First-principles data

Compound & Case & Functional & Diffusion energy barrier [eV] \\
\hline
6H-ZnBa$_{3}$Sb$_{2}$O$_{9}$ & Zn interstitial migration, ion charge: 2, path: the easiest & HSE06 on a learned potential's paths & 0.28 \\